Calculated properties

Within MACE-MPA-0 (machine-learned potential), Y3Fe2Zn (space group P4/mmm, tetragonal) (remark: doubtful: it relaxed to a cell whose proportions differ from the given one's by over 8%) is found to have a cell volume (6 atoms) of 126.7 Å³. Within PBE+D3(BJ), BiSbTe3 (space group P21/m) is found to have a cell volume (10 atoms) of 328.7 Å³. Within DFT (r2SCAN), Y3Rh2Cd3 (space group P-62m, hexagonal) is found to have a cell volume of 179.6 Å³ and a number of atoms in the cell of 8. W3Mo3C4 (space group P-6m2, hexagonal) was studied in DFT (r2SCAN), where its cell volume equals 116.6 Å³ and its number of formula units Z equals 1. Zr3TiO8 (space group P-43m, cubic) was studied in DFT-PBEsol, where its cell volume equals 129.0 Å³ and its number of formula units Z equals 1. Pr5Fe2B6 (space group R-3m, rhombohedral) was studied in DFT (r2SCAN), where its cell volume (hexagonal axes) equals 665.7 Å³ and its number of formula units Z equals 3. RbNaCd2Bi2 (space group P4mm, tetragonal) was studied in DFT (LDA), where its cell volume equals 188.5 Å³, its number of formula units Z equals 1 and its volume per atom equals 31.41 Å³. Within r2SCAN+SOC, Rh5MgAl4 (space group P4/mmm) is found to have a cell volume of 134.8 Å³ and a number of atoms in the cell of 10. Within DFT (r2SCAN), InRuO4 (space group Pbcn, orthorhombic) is found to have a cell volume (24 atoms) of 279.8 Å³ and a volume per atom of 11.66 Å³. Within r2SCAN+rVV10, C6H12N2O7Te (space group P-1, triclinic) is found to have a cell volume (56 atoms) of 501.2 Å³ and a volume per atom of 8.950 Å³. Mn2Au3Sb3 (space group I-4m2) was studied in r2SCAN+rVV10, where its cell volume equals 374.6 Å³ and its number of atoms in the cell equals 16. Within DFT-PBEsol, Th3Co3SnPb2 (space group Amm2, orthorhombic) is found to have a cell volume of 378.3 Å³ and a number of atoms in the cell of 18. Within HSEsol, Cs12Hg11SnSb12Se36 (space group Cm) is found to have a cell volume (Z = 2) of 4627 Å³. Within DFT (r2SCAN), PtRh2Ga (space group Cmmm, orthorhombic) is found to have a cell volume of 113.2 Å³, a number of atoms in the cell of 8 and a volume per atom of 14.15 Å³. AlInGa2O6 (space group P-3m1, trigonal) was studied in DFT-PBEsol, where its cell volume equals 106.8 Å³ and its number of formula units Z equals 1. Within PET-OMat-S (machine-learned potential), Ge5Si3 (space group P3m1) is found to have a cell volume of 358.8 Å³ and a number of formula units Z of 2. In5Sn (space group R32, rhombohedral) was studied in PET-MAD-S 1.6 (machine-learned potential), where its cell volume (hexagonal axes, 18 atoms) equals 472.9 Å³ and its volume per atom equals 26.27 Å³. In7Ga24AlN32 (space group P-43m, cubic) was studied in r2SCANh, where its cell volume equals 773.8 Å³ and its number of formula units Z equals 1. Pb2SnBrF5 (space group Cm, monoclinic) was studied in r2SCAN+rVV10, where its cell volume equals 322.4 Å³, its number of atoms in the cell equals 18 and its volume per atom equals 17.91 Å³. L12 ScAl3 (space group Pm-3m, cubic) was studied in DFT (LDA), where its cell volume equals 65.61 Å³, its number of atoms in the cell equals 4 and its volume per atom equals 16.40 Å³. Within DFT (r2SCAN), Ba3GeO5 (space group I4/mcm) is found to have a cell volume of 623.2 Å³ and a number of atoms in the cell of 36. Sc4SnC2Se (space group P-6m2, hexagonal) was studied in optPBE-vdW, where its cell volume equals 141.0 Å³ and its number of atoms in the cell equals 8. Pd3Bi2P (space group Cmc2_1, orthorhombic) was studied in DFT (r2SCAN), where its cell volume equals 475.0 Å³, its number of atoms in the cell equals 24 and its volume per atom equals 19.79 Å³. Ca2CrAl3 (space group P6_3/mmc, hexagonal) was studied in DFT (r2SCAN), where its cell volume equals 256.9 Å³ and its number of atoms in the cell equals 12. Within RPBE, La2Zr2O7 (space group Fd-3m) is found to have a cell volume (88 atoms) of 1309 Å³. Within DFT-PBEsol, NiFe (space group R-3m, rhombohedral) is found to have a cell volume (hexagonal axes) of 64.60 Å³, a number of formula units Z of 3 and a volume per atom of 10.77 Å³. Within r2SCAN+rVV10, CoPt7Ge2 (space group Cm, monoclinic) is found to have a cell volume (Z = 2) of 313.4 Å³. SrRhO6I (space group P312, trigonal) was studied in DFT-PBEsol, where its cell volume equals 128.5 Å³ and its number of formula units Z equals 1. kesterite Cu2ZnGeS4 was studied in SCAN, where its cell volume (Z = 2) equals 294.7 Å³. Within DFT (r2SCAN), cubic Ca2Ge is found to have a cell volume of 368.9 Å³ and a number of formula units Z of 4. Na2BaPtO4 (space group I-4m2) was studied in DFT (r2SCAN), where its cell volume equals 244.1 Å³ and its number of atoms in the cell equals 16. NiAsP (space group Pmn2_1, orthorhombic) was studied in DFT (r2SCAN), where its cell volume (6 atoms) equals 89.82 Å³ and its volume per atom equals 14.97 Å³.